| crystal | experiment | method | Voigt–Reuss–Hill shear modulus [GPa] | Young's modulus (Voigt–Reuss–Hill average) [GPa] | C$_{11}$ [GPa] | C$_{12}$ [GPa] | C$_{13}$ [GPa] | C$_{33}$ [GPa] |
|---|---|---|---|---|---|---|---|---|
| hcp Tc | shear modulus 123 GPa (hcp, polycrystal, 298 K), Young's modulus 322 GPa (hcp) | PET-OMAD-S (machine-learned potential) | 103.5 | 276.0 | 396.9 | 230.8 | 191.3 | 464.2 |